First-principles data

r2SCAN+D3(BJ) gives AsCl5 (arsenic pentachloride) (P21/c, #14) a unit cell volume of 697.5 Å³, a number of formula units Z of 4 and a volume per atom of 29.06 Å³. DFT-PBE predicts that magnesium zinc telluride (MgZnTe2) (Pmc21, #26) has a unit cell volume of 256.1 Å³ and a number of atoms in the cell of 8. r2SCAN+rVV10 predicts that Ta2VSe2S4 (C2/m, #12) has a unit cell volume (Z = 2) of 372.4 Å³. DFT-PBE gives TbAuCd intermetallic (P-62m, #189) a unit cell volume of 208.3 Å³ and a number of formula units Z of 3. DFT-r2SCAN predicts that iridium telluride (Ir2Te3) (R-3c, #167) has a unit cell volume (hexagonal axes) of 699.3 Å³, a number of formula units Z of 6 and a volume per atom of 23.31 Å³. MACE-MPA-0 (machine-learned potential) gives strontium lead hafnium oxide (SrPbHf2O6) (I4mm, #107) a unit cell volume of 288.9 Å³ and a number of formula units Z of 2. HSE12s predicts that MnFe8Co3Pd4 intermetallic (P4mm, #99) (remark: doubtful: it relaxed to a cell whose proportions differ from the given one's by over 8%) has a unit cell volume (Z = 1) of 226.0 Å³. rev-vdW-DF2 predicts that SrIr3Ga2 intermetallic (P6/mmm, #191) has a unit cell volume (6 atoms) of 107.5 Å³. PW91 predicts that Cd3S2Se (P3m1, #156) has a unit cell volume (6 atoms) of 163.8 Å³ and a volume per atom of 27.30 Å³. r2SCAN+rVV10 gives zirconium tin fluoride (ZrSnF6) (Cmme, #67) a unit cell volume of 440.6 Å³ and a number of atoms in the cell of 32. DFT-PBE predicts that AgVO3 (silver metavanadate) (I-4m2, #119) has a unit cell volume of 840.4 Å³, a number of atoms in the cell of 40 and a volume per atom of 21.01 Å³. DFT (LDA) gives Au2NiAg (F-43m) a unit cell volume (16 atoms) of 239.8 Å³. DFT-PBE predicts that lanthanum tantalum boride (LaTa4B4) (Immm, #71) has a unit cell volume of 247.9 Å³, a number of atoms in the cell of 18 and a volume per atom of 13.77 Å³. optB88-vdW gives rubidium yttrium cadmium nitride (RbYCdN2) (P222, #16) a unit cell volume (10 atoms) of 245.9 Å³. rVV10 gives C28H20F4N6 (P21/m, #11) a unit cell volume of 1163 Å³ and a number of formula units Z of 2. SevenNet-l3i5 (machine-learned potential) gives Ta4Cr intermetallic (I4/m, #87) a unit cell volume (10 atoms) of 170.7 Å³. DFT-HSE06 predicts that Ruddlesden-Popper Ba2ZrO4 has a unit cell volume (14 atoms) of 235.2 Å³. DFT-r2SCAN gives yttrium rhodium selenide (Y2RhSe) (R-3m, #166) a unit cell volume (hexagonal axes, Z = 3) of 285.7 Å³ and a volume per atom of 23.81 Å³. DFT-r2SCAN gives SrAg2SiS4 (I222) a unit cell volume (Z = 2) of 352.0 Å³ and a volume per atom of 22.00 Å³. optB86b-vdW gives LaF3 (lanthanum fluoride) (P63/mmc, #194) a unit cell volume of 109.7 Å³ and a number of formula units Z of 2. vdW-DF-cx predicts that SnGeO2 (Cmc21, #36) has a unit cell volume (16 atoms) of 254.5 Å³. DFT-r2SCAN predicts that lutetium yttrium gold silicide (LuYAu2Si2) (P-6m2, #187) has a unit cell volume of 118.1 Å³ and a number of formula units Z of 1. DFT (LDA) gives SnSi5As8 (Pm, #6) a unit cell volume (14 atoms) of 321.6 Å³. DFT-r2SCAN predicts that strontium gold oxide (Sr3Au2O4) (Pmmn, #59) has a unit cell volume of 324.5 Å³ and a number of atoms in the cell of 18.